monoclinic Zr2HfSSe5 [Cm] by SCAN (remark: doubtful: it includes the strain energy of another functional's geometry) → formation energy -1.6 eV atom⁻¹
Zr3TiZn8 [P3m1] by r²SCAN → formation energy -0.3 eV atom⁻¹
tetragonal AgPd2Mn [I4/mmm] by r²SCAN → formation energy -0.3 eV atom⁻¹
tetragonal Zn3CaGe [P4mm] by r²SCAN → formation energy -0.3 eV atom⁻¹
trigonal Pt2PdBaSi2 [P-3m1] by r²SCAN → formation energy -0.9 eV atom⁻¹
cubic InTlFr2I6 [Fm-3m] by GGA-PBEsol → formation energy -1.1 eV atom⁻¹
Ga3Al5Sb7As [R3m] by PET-MAD-S 1.6+D3(BJ) (machine-learned potential) → formation energy -0.2 eV atom⁻¹
Hf4NiSi [P4/mcc] by r²SCAN → formation energy -0.5 eV atom⁻¹
hexagonal LaHI2 [P63/mmc] by SCAN+rVV10 (remark: doubtful: it includes the strain energy of another functional's geometry) → formation energy -1.7 eV atom⁻¹
Al2Ga2N2PAs [Cm] by r²SCAN → formation energy -0.6 eV atom⁻¹
infinite-layer SrCuO2 [P4/mmm] by optB88-vdW → formation energy -2.1 eV atom⁻¹
cubic Ta2NaCsO6 [Fm-3m] by HSE → formation energy -2.6 eV atom⁻¹
monoclinic InCuBaF7 [C2/c] by r2SCAN+U → formation energy -3.0 eV atom⁻¹
Fr2CaH4 [I4/mmm] by HSE (remark: doubtful: it includes the strain energy of another functional's geometry) → formation energy -0.3 eV atom⁻¹
cubic AlF [F-43m] by r²SCAN → formation energy -1.0 eV atom⁻¹
trigonal LiCmCu2P2 [P-3m1] by r²SCAN → formation energy -0.9 eV atom⁻¹